Computed values

r2SCAN run on cubic TiPtCuAl (F4̄3m) finished: C11 = 197 GPa, C12 = 171 GPa, C44 = 101 GPa
r2SCAN run on monoclinic Sc₆SbSe₃ (P2₁/m) finished: C11 = 90.4 GPa, C12 = 45.1 GPa, C13 = 53.6 GPa, C22 = 130 GPa, C23 = 50.0 GPa, C33 = 130 GPa